First-principles data

Ge2O7Sr3 (I4/mmm, No. 139) | MACE-MPA-0 (machine-learned potential) | cell volume: 302.3 Å³ | number of formula units Z: 2 | volume per atom: 12.60 Å³
hexagonal close-packed Ru | r2SCAN+D3(BJ) | cell volume V (2 atoms): 26.71 Å³
AsCa2NZn (P21/m, No. 11) | PET-OMAD-S+D3(BJ) (machine-learned potential) | unit-cell volume (Z = 2): 182.5 Å³
TiNb2S2Se4 (P3m1) | rev-vdW-DF2 | volume of the unit cell (9 atoms): 192.6 Å³
Mn3As2 (Pn-3m) | DFT (r2SCAN) | unit cell volume: 203.3 Å³ | number of formula units Z: 2
F8Li4U (Pnma, No. 62) | r2SCAN+U | unit cell volume (52 atoms): 563.7 Å³
L10-ordered GaMn | revTPSS | volume of the conventional unit cell (Z = 1): 25.74 Å³
cubic fluorite O2Sn | DFT (LDA) | unit-cell volume: 128.7 Å³ | number of formula units Z: 4